Computed values

formula, symmetry, theory, result
K₃Ca₂IrO₆, C2/m, r²SCAN, electron effective mass for density of states calculations 16 mₑ; effective density of states in the conduction band at 300 K 1.6e+21 cm^-3; energy separation to the next conduction band of the same spin 0.00 eV; effective mass (holes) 15 mₑ; valence-band density-of-states effective mass 16 mₑ; VB effective density of states at 300 K 1.6e+21 cm^-3
CH₆Cl₆N₃Sb, P2₁/c, r²SCAN+rVV10, distance to the convex hull 37 meV per atom; crystal binding energy relative to isolated atoms 3.42 eV per atom; density 2.35 g/cc; formation enthalpy with spin-orbit coupling -0.670 eV per atom
RbRhO₂, R3̄m, DFT-LDA, bulk modulus K 147 GPa
ZnFeIn₂Ga₂O₇N, P3m1, r²SCAN+U, shear modulus G 72 GPa; modulus of elasticity in tension 190 GPa